DFT results

Within Boltzmann equation in the hybrid HSE06, In$_{2}$Te$_{2}$S (space group Imm2, #44) is found to have a share of the lattice thermal conductivity that is tunnelling between modes at 300 K by the Boltzmann equation in HSE06 of 1.11 %, a ratio of the best direction's lattice thermal conductivity to the worst's at 300 K by the Boltzmann equation in HSE06 of 2.61, a lattice thermal conductivity in its worst direction at 300 K by the Boltzmann equation in HSE06 of 2.21 W/(m K), a mean width of the phonons, as a share of their frequency, at 300 K by the Boltzmann equation in HSE06 of 2.04 % and a mean lattice thermal conductivity in HSE06 at 300 K of 3.54 W/(m K).
aragonite-type europous carbonate was studied in Boltzmann equation in the hybrid HSE06, where its share of the lattice thermal conductivity that is tunnelling between modes at 300 K by the Boltzmann equation in HSE06 equals 12.28 % and its mean width of the phonons, as a share of their frequency, in HSE06 at 300 K equals 5.8 %.
Within Boltzmann equation in the hybrid HSE06, CuNi$_{2}$SeO$_{6}$ (space group P1, #1) is found to have a share of the lattice thermal conductivity that is tunnelling between modes at 300 K by the Boltzmann equation in HSE06 of 3.63 % and a mean width of the phonons, as a share of their frequency, at 300 K by the Boltzmann equation in HSE06 of 1.75 %.
Within Boltzmann equation in the hybrid HSE06, KTbTe$_{4}$ (space group P4/nbm, #125) is found to have a share of the lattice thermal conductivity that is tunnelling between modes at 300 K by the Boltzmann equation in HSE06 of 9.07 %, a ratio of the best direction's lattice thermal conductivity to the worst's at 300 K by the Boltzmann equation in HSE06 of 4.19, a lattice thermal conductivity in its worst direction at 300 K by the Boltzmann equation in HSE06 of 0.39 W/(m K), a mean width of the phonons, as a share of their frequency, at 300 K by the Boltzmann equation in HSE06 of 2.53 % and a mean lattice thermal conductivity in HSE06 at 300 K of 1.23 W/(m K).